the study of a defect (r²SCAN, along one configuration coordinate) predicts that nitrogen at the oxygen position in Al4Ga2O10 in Pnnm has a width of the defect's emission band at half its height, at 300 K of 0.83 eV and a defect's Huang-Rhys factor of 16.3.